We ran HSE06 + SOC on holes in the valence band of Ag$_3$BO$_3$ [No. 167] and found that its 900 K Seebeck coefficient when doped to 1e+18 carriers per cubic centimeter is 809 uV/K, its 900 K Seebeck coefficient when doped to 1e+19 carriers per cubic centimeter is 610 uV/K, its 900 K Seebeck coefficient when doped to 1e+20 carriers per cubic centimeter is 412 uV/K and its 900 K Seebeck coefficient when doped to 1e+21 carriers per cubic centimeter is 215 uV/K.
When the (v$_{W}$ + Ta$_{W}$) complex in 2H-WSe$_2$ [No. 194] is calculated with HSE, the pair binding energy (Fermi energy at the valence band edge, isolated defects minus complex) is 0.66 eV, the pair binding energy (Fermi energy at mid-gap, isolated defects minus complex) is 0.07 eV and the pair binding energy (neutral defects, isolated defects minus complex) is 0.66 eV.
We ran r²SCAN on CeCuAl$_3$ [No. 107] and found that its resistivity–mean free path product along the worst axis is 30.3 ×10⁻¹⁶ Ω m².
We ran Stillinger-Weber (force field) on ordered ZnSe$_{0.8}$Te$_{0.2}$ [No. 119] and found that its lowest q = 0 optical phonon frequency ν$_{opt}$ (minus sign if imaginary) is 53.58 cm-1.
We ran r²SCAN on L12 U$_3$Si and found that its unscreened free-carrier plasma energy ħω_p is 4.77 eV, its lowest plasmon energy ħω_pl is 15.66 eV, its plasmonic figure of merit −ε′/ε″ at 633 nm is 0.39, its solar absorptivity of the opaque material is 30 %, its luminous transmittance T$_{lum}$ for a 10 nm thin film is 14 % and its mean imaginary dielectric constant ε₂ due to interband transitions at wavelengths of 800 to 2500 nm is 80.
We ran r²SCAN with HSE06 band edges on v$_{Te}$ in Cu$_{10}$Te$_4$S$_{13}$ [No. 8] (2a site, fractional coordinates 0.7, 0, 0.47, growth limit where the defect forms most readily) (remark: further charges may be stable) and found that its formation energy (E$_F$ = E$_g$/2) is 1.09 eV.
When Rb$_2$Si$_2$Se$_5$ [No. 15] (-2.4% (001) biaxial strain) is calculated with GGA-PBEsol, the E$_{strain}$ is 2.075 meV atom⁻¹ and the mean in-plane stress (negative in compression) is -0.479 GPa.
When Cs$_2$ZnO$_2$ [No. 139] is calculated with PET-OMat-S (machine-learned potential), the lowest q = 0 optical phonon frequency ν$_{opt}$ (minus sign if imaginary) is 50.52 cm-1.